Computed values

With r²SCAN, we obtain for MoMn2Ni9 (P4/mmm) a molybdenum 4d density of states at the Fermi energy per eV per molybdenum atom of 0.83, a manganese 3d density of states at the Fermi energy per eV per manganese atom of 0.10 and a nickel 3d density of states at the Fermi energy per eV per nickel atom of 0.52. Calculations on hexagonal W3Al2N6 (P6322) with the RPA on the bulk modulus (on r2SCAN's orbitals) yield a bulk modulus in the random-phase approximation of 299 GPa. With r²SCAN, we obtain for tetragonal TlHg6Na (P4/mmm) a Na-site V_zz of -0.16 ×10²¹ V/m², a η of the EFG at Na of 0.00, a magnitude of the Na quadrupole coupling constant of 0.408 MHz, a highest nuclear quadrupole resonance frequency of sodium of 0.204 MHz and a η of the EFG at Tl of 0.00. With r2SCAN+rVV10, we obtain for C18H15NO2 (P-1) a ⟨q_Bader⟩(C) of 0.15 e, a ⟨q_Bader⟩(H) of 0.06 e, a ⟨q_Bader⟩(O) of -1.20 e and a ⟨q_Bader⟩(N) of -1.27 e. With r²SCAN, we obtain for rhombohedral In2Sc2N (R-3m) a superconducting gap Δ of 0.12 meV, a relative spread of the superconducting gap of 98 %, a London penetration length of 47 nm, a coherence length of 670 nm, an electronic specific heat coefficient γ including electron-phonon enhancement of 9.8 mJ/(K² mol of formula units) and a N(E_F) for both spins of 0.57 per eV per atom. With r²SCAN, we obtain for a neutral silicon vacancy defect (Vac(Si)) in Zn2SiO4-III (Si-rich chemical potentials) a ΔM_net of 0.0 Bohr magnetons. Calculations on orthorhombic YPS (Pnma) with r2SCAN with spin–orbit coupling (remark: The undoped crystal's own electrons and holes change the coefficient by 10 μV/K or more up to 10¹⁹ per cm³ at 600 K and up to 10²⁰ at 900 K, and the second set's often at heavier doping and lower temperature too. Those values, of which some even have their sign reversed, hang on the gap, and on giving electrons and holes the same relaxation time. r2SCAN usually makes a gap too narrow. HSE06 gives these bands a gap of 0.89 eV) yield a n_i(300 K) of 2.1e+15 cm⁻³, a n_i(600 K) of 9.4e+17 cm⁻³ and a n_i(900 K) of 9e+18 cm⁻³. With r²SCAN, we obtain for trigonal InCdIO6 (P-31c) a Cd-site V_zz of 0.52 ×10²¹ V/m², a η of the EFG at Cd of 0.00, an In-site V_zz of 8.64 ×10²¹ V/m², a η of the EFG at In of 0.00, a magnitude of the In quadrupole coupling constant of 161 MHz and a highest nuclear quadrupole resonance frequency of indium of 26.9 MHz.